Calculated properties

r2SCAN+rVV10 gives TiSn6F16 (C2/c, monoclinic) a fluorine 2p occupation number per atom of 5.6 and a F 2p-band center vs. VBM (occupied states) of -4.19 eV.
DFT-r2SCAN predicts that Li4PbTiO6 (C2) has a lead 6s occupation number per atom of 0.9, a Pb 6s-band center vs. VBM (occupied states) of -6.82 eV, a lead 6p occupation number per atom of 0.9, a Pb 6p-band center vs. VBM (occupied states) of -3.43 eV, a titanium 3d occupation number per atom of 1.9 and a Ti 3d-band center vs. VBM (occupied states) of -2.78 eV.
DFT-r2SCAN gives Ba2Ti6O11N2 (Cm, monoclinic) a barium 5p occupation number per atom of 5.9, a Ba 5p-band center vs. VBM (occupied states) of -10.96 eV, a titanium 3d occupation number per atom of 2.0, a Ti 3d-band center vs. VBM (occupied states) of -3.31 eV, an oxygen 2p occupation number per atom of 5.0 and an O 2p-band center vs. VBM (occupied states) of -2.81 eV.
r2SCAN+U gives BaCo(PO4)F (P212121, orthorhombic) an oxygen 2p occupation number per atom of 5.1, an O 2p-band center vs. VBM (occupied states) of -3.31 eV, a fluorine 2p occupation number per atom of 5.8 and a F 2p-band center vs. VBM (occupied states) of -3.60 eV.
r2SCAN+rVV10 predicts that Y3SbS (Pnma, orthorhombic) has an yttrium 4d occupation number per atom of 2.2, a DOS-weighted average of E − E_F over occupied Y 4d states of -2.26 eV, an antimony 5s occupation number per atom of 1.5, a DOS-weighted average of E − E_F over occupied Sb 5s states of -9.80 eV, an antimony 5p occupation number per atom of 3.8 and a DOS-weighted average of E − E_F over occupied Sb 5p states of -3.06 eV.
DFT-r2SCAN gives BaYb2Si3O10 (P21/m) a silicon 3p occupation number per atom of 0.9, a Si 3p-band center vs. VBM (occupied states) of -4.41 eV, an oxygen 2p occupation number per atom of 5.1 and an O 2p-band center vs. VBM (occupied states) of -2.70 eV.
r2SCAN+rVV10 predicts that C10H8N2S (P-1) has a sulfur 3p occupation number per atom of 3.9 and a S 3p-band center vs. VBM (occupied states) of -2.93 eV.
DFT-r2SCAN predicts that Hf3SiO8 (P-43m, cubic) has a hafnium 5d occupation number per atom of 1.7, a Hf 5d-band center vs. VBM (occupied states) of -3.53 eV, a silicon 3p occupation number per atom of 0.8, a Si 3p-band center vs. VBM (occupied states) of -4.73 eV, an oxygen 2p occupation number per atom of 5.0 and an O 2p-band center vs. VBM (occupied states) of -2.73 eV.
DFT-r2SCAN gives LiAcMgSe3 (P21/m, monoclinic) an actinium 6d occupation number per atom of 1.8, an actinium 5f occupation number per atom of 0.5, an Ac 5f-band center vs. VBM (occupied states) of -2.68 eV, a selenium 4p occupation number per atom of 5.0 and a Se 4p-band center vs. VBM (occupied states) of -1.79 eV.
r2SCAN+rVV10 predicts that PtAu2Sb6 (P-31m, trigonal) has an antimony 5p occupation number per atom of 3.3 and a DOS-weighted average of E − E_F over occupied Sb 5p states of -3.57 eV.
DFT-r2SCAN predicts that Hf4PtGa (P4/mcc) has a hafnium 5d occupation number per atom of 3.0, a DOS-weighted average of E − E_F over occupied Hf 5d states of -1.60 eV, a platinum 5d occupation number per atom of 8.8, a DOS-weighted average of E − E_F over occupied Pt 5d states of -4.41 eV, a gallium 4s occupation number per atom of 1.0 and a DOS-weighted average of E − E_F over occupied Ga 4s states of -6.69 eV.
DFT-r2SCAN predicts that Hf3InC (Cmcm) has a carbon 2p occupation number per atom of 3.3 and a DOS-weighted average of E − E_F over occupied C 2p states of -3.62 eV.